Simulation summary

## CaZn3Sn4O12 (Im-3)
r²SCAN results
volume of the unit cell (40 atoms): 459.6 Å³

## Ga₆Fe₆Ho (#71)
r²SCAN results
volume of the unit cell: 367.6 Å³
number of atoms in the cell: 26

## BaPbNCl (Pmm2)
HSE06 results
volume of the unit cell: 109.8 Å³
number of atoms in the cell: 4

## MnCo$_2$Pd$_3$Ni$_9$ (Cm)
PET-OMat-S (machine-learned potential) results
volume of the unit cell (Z = 2): 359.8 Å³

## perovskite-type RbNbO$_3$ (Amm2)
PW91 results
volume of the unit cell: 141.1 Å³
number of formula units Z: 2
volume per atom: 14.11 Å³

## La$_5$Cu$_2$Bi (I4/mcm)
r²SCAN results
volume of the unit cell: 961.9 Å³
number of formula units Z: 4
volume per atom: 30.06 Å³

## Ca5(PO4)3F (P63/m)
MS2 results
volume of the unit cell: 522.1 Å³
number of atoms in the cell: 42

## Ba$_2$GaGeP (P2$_1$/m)
HSE06 results
volume of the unit cell (10 atoms): 326.9 Å³